Computed values

YRu₄Sn₆ (I4̄2m, tetragonal) was studied in r2SCAN, where its electron phonon coupling lambda equals 0.47, its three lowest branches share of lambda equals 17 %, its superconducting temperature equals 0.72 K, its superconducting temperature anisotropic equals 0.75 K, its superconducting temperature by McMillan's formula equals 0.83 K and its superconducting temperature by Allen and Dynes formula equals 0.84 K.

TiAg2 (P4/nmm) was studied in HISS (remark: without LO-TO splitting), where its highest zone-center phonon frequency equals 321 cm-1.

Within r²SCAN+rVV10, LaAuS₂ (C2/m, monoclinic) is found to have a bulk modulus of 43 GPa.

Within r²SCAN+rVV10, NaGa4I5 (I4/m) is found to have a mean electron effective mass of 0.34 m_e.

CGeSi₆ (Cm, monoclinic) was studied in HISS, where its volume equals 17.3 Å³/atom.

ZrSeS (P3m1, trigonal) (T/K = 600) was studied in r²SCAN+rVV10, where its median free path (heat carriers) equals 29 nm, its median speed (heat carriers) equals 3.0 km/s and its median lifetime (heat carriers) equals 8.6 ps.

Within r²SCAN with HSE06 band edges, a chlorine substitutional on oxygen in brannerite-type zinc metavanadate (Wyck. 4i, x/a = 0.35, y/b = 0, z/c = 0.89) is found to have a transition level above valence band (+1/0) of 2.38 eV and a transition level below conduction band (+1/0) of 1.43 eV.

Cs₂CePaSe₄ (P2/m, monoclinic) was studied in r²SCAN+rVV10, where its largest spin moment within a sphere equals 1.36 μB.

NbRhPtPd (I4̄m2, tetragonal) was studied in LDA, where its formation energy equals -0.54 eV/atom.

HgAuCu4Sb2S8 (Amm2) was studied in TM (remark: doubtful: it includes the strain energy of another functional's geometry), where its energy of mixing from AuCu2SbS4 and HgCu2SbS4 in the I-42m structure equals 3.639 meV/atom.

Y₃PtAl₃Sn₂ (P6̄2m, hexagonal) was studied in r2SCAN, where its field gradient Vzz (Y) equals 1.19 ×10²¹ V/m², its field gradient Vzz (Al) equals -1.75 ×10²¹ V/m², its field gradient's asymmetry (Al) equals 0.20, its quadrupole coupling size (Al) equals 6.20 MHz and its highest NQR line (Al) equals 1.85 MHz.

MoBr2Cl3 (P-1) was studied in r²SCAN+U+rVV10, where its effective density of valence states at 300 K equals 1.4e+20 per cm³, its distance to the next valence band of its spin equals 0.10 eV and its distance to the valence top of the other spin equals 0.46 eV.

Within r2SCAN, YZrRuIr (P4mm, tetragonal) (remark: metallic, and in good metals electrons carry most of the heat) is found to have a bulk over shear modulus of 2.56, a longitudinal sound speed of 4.78 km/s, a transverse sound speed of 2.42 km/s, a mean sound speed of 2.72 km/s, a Debye temperature of 305 K and a minimum lattice thermal conductivity of 0.76 W/(m K).

Ti₂W₂Rh (I4/mmm, tetragonal) was studied in r2SCAN, where its volume equals 15.4 Å³/atom.

Within r2SCAN, Sc₃Au₂Ga₃ (Cmcm, orthorhombic) is found to have a formation energy of -0.76 eV/atom.

Within r²SCAN+rVV10, C8H6N2O2S4 (P-1) (at 1.5 GPa) is found to have a mean electron effective mass of 0.83 m_e.

Within r²SCAN+U, MgNiCoF₆ (P3̄1c, trigonal) (T/K = 600) is found to have a cubic forces at classical thermal displacements percent of harmonic of 27, a four phonon percent of heat carrying phonons scattering of 10 and a tunnelling percent of conductivity of 18.

Within r²SCAN+rVV10, FrHCl2 (Immm) is found to have a hole mass (along c) of 0.60 m_e and a hole mass (along a) of 26 m_e.

Within r²SCAN + spin-orbit coupling, ordered PtSe₀.₅S₀.₅ (P4̄m2, tetragonal) (remark: The undoped crystal's own electrons and holes change the coefficient by 10 μV/K or more up to 10¹⁹ per cm³ at 600 K and up to 10²⁰ at 900 K, and the second set's often at heavier doping and lower temperature too. Those values hang on the gap, and on giving electrons and holes the same relaxation time. r2SCAN usually makes a gap too narrow. HSE06 gives these bands a gap of 1.38 eV) is found to have a undoped carriers of each sign (300 K) of 4.3e+15 per cm³, a undoped carriers of each sign (600 K) of 1.3e+18 per cm³ and a undoped carriers of each sign (900 K) of 1.2e+19 per cm³.

SrZr(PO₄)₂ (P3̄m1, trigonal) was studied in r²SCAN shifted to the HSE06 gap, where its refractive index at 589 nm (across c) equals 1.69 and its refractive index at 589 nm (along c) equals 1.73.

Within r2SCAN, La₂Ni₃Si (Fmmm, orthorhombic) is found to have an elastic constant (C44) of 12.3 GPa, an elastic constant (C55) of 25.7 GPa and an elastic constant (C66) of 11.2 GPa.

Within r2SCAN, antimony replacing silicon at the interface between Er₃Si₅(0001) and Si(111) (0.65×10¹⁴ cm⁻²) (remark: the Fermi level reaches a band edge; an idealized interface; this method failed its lab check) is found to have a shift of the electron barrier (doped less clean) of -0.04 eV.

Within vdW-DF-C09, CaYAgZn (F4̄3m, cubic) is found to have a density of states within about 0.2 eV of the Fermi level of 0.660 states/eV per atom.

Ir2ZnSi (P4/mmm) was studied in r2SCAN, where its states at the Fermi level per eV per atom of its element (Ir 5d) equals 0.44, its states at the Fermi level per eV per atom of its element (Zn 3d) equals 0.014 and its states at the Fermi level per eV per atom of its element (Si 3p) equals 0.12.